First-principles data

SnAgLa2 in P21/m by r2SCAN => relative change in magnetic moment per unit volumetric strain, (dM/M)/(dV/V) 0.25, bulk modulus (K) 52.7 GPa